First-principles data

| Crystal | Symmetry | Case | Functional | Remark | Result |
|---|---|---|---|---|---|
| triclinic Na8CdPdSc4O12 | P-1 | - | hybrid DFT (HSE06) | - | theoretical direct gap Eg^dir 3.85 eV; theoretical electronic band gap Eg with SOC included 3.68 eV |
| Hg2ZnSe3 | P3m1 | at 4 GPa | HSEsol | - | atomic volume 24.7 Å³/atom |
| orthorhombic SrIn2S4 | Cmcm | - | DFT (r2SCAN) | - | distance to the convex hull 50 meV/atom; cohesive energy of the solid 3.87 eV per atom; density 4.63 g/cm³ |
| monoclinic Cu4VCl6F | Cm | - | hybrid DFT (HSE06) | - | theoretical VBM–CBM gap 1.07 eV |
| monoclinic K2PaU2Se6 | C2/m | - | r2SCAN+rVV10 shifted to the HSE06 gap | - | theoretical absorption onset relative to the band gap 0.00 eV; threshold energy for direct absorption of 10 per micrometer 1.10 eV; α_dir(589 nm) 8.3 per μm; ideal solar cell efficiency for a 0.5 μm thick absorber with direct absorption only 30.8 % |
| rhombohedral Ni2AuSn2Sb2 | R-3m | - | DFT (r2SCAN) | - | Drude plasma frequency 5.49 eV; Fermi-surface rms average of vF 7.26 ×10⁵ m/s; bulk resistivity × electron mean free path 12.6 ×10⁻¹⁶ Ω m²; smallest principal plasma frequency 4.77 eV; max. plasma freq. 5.82 eV; resistivity × MFP along the best axis 11.4 ×10⁻¹⁶ Ω m² |
| kawazulite (Bi2Te2Se) | - | under uniaxial strain of -0.75% in the [1-100] direction | HSE06+D3 | - | atomic volume 32.5 Å³/atom |
| Nb3SiB | P4/mbm | chemically disordered alloy | DFT (r2SCAN) | - | mean separation between nearest-neighbor silicon atoms 2.31 Å; mean nearest-neighbor Si–B bond distance 2.16 Å; mean separation between nearest-neighbor boron atoms 1.96 Å |
| YHfN2 | R-3m | neutral N vacancy, N-rich | DFT (r2SCAN) | - | defect formation energy 3.82 eV |
| monoclinic ZnMn10N8 | C2/m | - | DFT (r2SCAN) | - | theoretical VBM–CBM gap 0.00 eV |
| Ag2PdF8 | P21/c | - | DFT (r2SCAN) | - | electron density-of-states effective mass 2.0 m₀; conduction-band effective DOS at 300 K 7.2e+19 cm⁻³; energy difference from the first conduction band to the next with the same spin 0.08 eV; energy of the opposite-spin conduction band minimum above the CBM 1.09 eV; effective hole mass 5.4 m₀; mh* (DOS) 7.2 m₀ |
| tetragonal NdRhIn5 | P4/mmm | neutral Vac_{In}, Wyckoff position 1c at (0.5, 0.5, 0), In-rich limit | DFT (r2SCAN) | - | unrelaxed defect formation energy 1.28 eV; change in total magnetization ΔM (4f moments not counted) 0.0 μ_B |
| IrCuGa2 | Cmme | - | DFT (r2SCAN) | - | spectral width of the hyperbolic regime 0.00 eV; mean imaginary part of the interband dielectric function from 800 to 2500 nm 13 |
| monoclinic Ra2BiAmO6 | C2/m | - | DFT (r2SCAN) | One compound that might be among its lowest competing phases, Ra10Bi9AmO30 (structure by analogy, space group P-1, with 50 atoms in its primitive cell), went uncalculated, so the energy above the hull may be too low | distance to the convex hull 0.0 meV/atom |
| orthorhombic Ba2ZnSe3 | Pnma | (101) face, outermost layer Ba, subsurface 2 Se and Se | r2SCAN+rVV10 | - | surface formation energy 0.62 J m⁻² |
| Imma BaAg2(011) on P42/mnm MgF2(100) | - | - | r2SCAN+rVV10 | - | minimum atom–atom distance between film and substrate 2.62 Å; dipole-induced potential shift at the interface -0.79 eV |